Computed values

At the hybrid DFT (HSE06) level, MgCr₂Ge₄O₁₂ (C2) shows an electronic permittivity of 3.44, a refractive index of 1.85, a birefringence of 0.014, a reflectance below the gap of 0.090 and an electronic polarisability of 23.9 Å³ per formula unit. According to r²SCAN and r²SCAN+rVV10, BiTeCl (P6₃mc) has an electronic permittivity of 8.31, an ionic permittivity of 15.8, a refractive index of 2.88, a birefringence of 0.811, a reflectance below the gap of 0.235 and an electronic polarisability of 16.8 Å³ per formula unit. According to hybrid DFT (HSE06), rock-salt NaCl has an electronic permittivity of 2.40, a refractive index of 1.55, a birefringence of 0.000, a reflectance below the gap of 0.046 and an electronic polarisability of 3.34 Å³ per formula unit. In the lab, it shows an electronic permittivity of 2.33 (290 K) and a refractive index of 1.5 (at 2500 nm). According to hybrid DFT (HSE06), YInSe₃ (R3m) has an electronic permittivity of 6.35, a refractive index of 2.52, a birefringence of 0.041, a reflectance below the gap of 0.186 and an electronic polarisability of 22.0 Å³ per formula unit. According to DFT (r2SCAN), stillwellite-type PrGeBO₅ (P3₁) has an electronic permittivity of 3.43, an ionic permittivity of 7.01, a refractive index of 1.85, a birefringence of 0.049, a reflectance below the gap of 0.089 and an electronic polarisability of 10.2 Å³ per formula unit. According to hybrid DFT (HSE06), PtSnO₄ (P2/m) has an electronic permittivity of 5.49, a refractive index of 2.34, a birefringence of 0.398, a reflectance below the gap of 0.161 and an electronic polarisability of 9.87 Å³ per formula unit. At the r²SCANh level, Cs₂Hf₂Ge₃Ta₂O₁₆ (Cmm2) shows an electronic permittivity of 2.44, a lowest optical vibration at Γ of 30 cm⁻¹ and a highest vibration at Γ, with the longitudinal shift of 923 cm⁻¹. At the DFT (r2SCAN) level, AgAuF4 (I4/mcm) shows an electronic permittivity of 4.06, an ionic permittivity of 1.94, a refractive index of 2.02, a birefringence of 0.242, a reflectance below the gap of 0.113 and an electronic polarisability of 10.6 Å³ per formula unit. According to r²SCAN and PBEsol+U, Mn₂SnS₄ (Cmmm) has an electronic permittivity of 7.42, an ionic permittivity of 10.3, a refractive index of 2.72, a birefringence of 0.209, a reflectance below the gap of 0.214 and an electronic polarisability of 22.9 Å³ per formula unit. According to hybrid DFT (HSE06), ZnCrTeO₆ (P3̄1c) has an electronic permittivity of 4.79, a refractive index of 2.19, a birefringence of 0.345, a reflectance below the gap of 0.139 and an electronic polarisability of 13.0 Å³ per formula unit. According to hybrid DFT (HSE06), Sr₄O(SeO₃)Se₂ (Pm) has an electronic permittivity of 4.04, a refractive index of 2.01, a birefringence of 0.071, a reflectance below the gap of 0.113 and an electronic polarisability of 29.3 Å³ per formula unit. At the hybrid DFT (HSE06) level, BiAs₂S₄ (P1) shows an electronic permittivity of 8.88, a refractive index of 2.98, a birefringence of 0.373, a reflectance below the gap of 0.247 and an electronic polarisability of 29.8 Å³ per formula unit. According to r²SCAN and HSE06, VO(SeO4) (C2/c) (remark: has imaginary modes) has an electronic permittivity of 4.55, a refractive index of 2.13, a birefringence of 0.639, a reflectance below the gap of 0.131, an electronic polarisability of 11.2 Å³ per formula unit and a highest polar longitudinal frequency of 975 cm-1. According to DFT (r2SCAN), Tl2Ti(IO3)6 (R-3) has an electronic permittivity of 4.52, an ionic permittivity of 16.4, a refractive index of 2.13, a birefringence of 0.035, a reflectance below the gap of 0.130 and an electronic polarisability of 56.0 Å³ per formula unit. According to DFT (r2SCAN), MgAl₁₀O₁₆ (R3m) has an electronic permittivity of 2.96, an ionic permittivity of 5.40, a refractive index of 1.72, a birefringence of 0.012, a reflectance below the gap of 0.070 and an electronic polarisability of 23.6 Å³ per formula unit. Experiment gives MgAl10O16 (spinel, Fd-3m) a refractive index of 1.729 (at 589 nm, synthetic, MgO.5Al2O3). At the hybrid DFT (HSE06) level, K₂W₂O₇ (P2₁/c) shows an electronic permittivity of 3.60, a refractive index of 1.90, a birefringence of 0.227, a reflectance below the gap of 0.096 and an electronic polarisability of 17.8 Å³ per formula unit. According to r²SCAN and r²SCAN+rVV10, TiSnO₃ (P2₁/m) has an electronic permittivity of 5.63, an ionic permittivity of 19.0, a refractive index of 2.37, a birefringence of 0.169, a reflectance below the gap of 0.166 and an electronic polarisability of 10.2 Å³ per formula unit. According to hybrid DFT (HSE06), Sr2Ga2SiO7 (P21) has an electronic permittivity of 2.88, a refractive index of 1.70, a birefringence of 0.009, a reflectance below the gap of 0.067 and an electronic polarisability of 15.5 Å³ per formula unit. At the DFT (r2SCAN) level, paraelectric LiNbO₃ (remark: has imaginary modes) shows an electronic permittivity of 5.73, a refractive index of 2.39, a birefringence of 0.119, a reflectance below the gap of 0.169, an electronic polarisability of 7.76 Å³ per formula unit and a highest polar longitudinal frequency of 839 cm-1. In the lab, LiNbO3 (R3c) shows an electronic permittivity of 4.5 (single crystal, at 1060 nm, square of refractive index at 1.06 um), a refractive index of 2.2 (average index) and a size of the birefringence of 0.09 (single crystal, at 589 nm). According to hybrid DFT (HSE06), C6H12FeN8O8 (P-1) has an electronic permittivity of 3.06, a refractive index of 1.75, a birefringence of 0.500, a reflectance below the gap of 0.074 and an electronic polarisability of 31.8 Å³ per formula unit. At the DFT (r2SCAN) level, AcZrNbO₆ (P3̄1c) shows an electronic permittivity of 4.18, a lowest optical vibration at Γ of 73 cm⁻¹ and a highest vibration at Γ, with the longitudinal shift of 717 cm⁻¹. At the hybrid DFT (HSE06) level, Sr₃P₆O₆N₈ (P3̄) shows an electronic permittivity of 3.39, a refractive index of 1.84, a birefringence of 0.079, a reflectance below the gap of 0.088 and an electronic polarisability of 29.6 Å³ per formula unit. At the DFT (r2SCAN) level, Er3GaS6 (Cmc21) shows an electronic permittivity of 6.02, an ionic permittivity of 6.82, a refractive index of 2.45, a birefringence of 0.059, a reflectance below the gap of 0.177 and an electronic polarisability of 33.2 Å³ per formula unit. According to DFT (r2SCAN), cubic CeO₂ has an electronic permittivity of 6.93, an ionic permittivity of 21.6, a refractive index of 2.63, a birefringence of 0.000, a reflectance below the gap of 0.202 and an electronic polarisability of 6.37 Å³ per formula unit. In experiments on it, the electronic permittivity is 5.31 (fluorite) and the refractive index is 2.2 (cubic, at 5000 nm).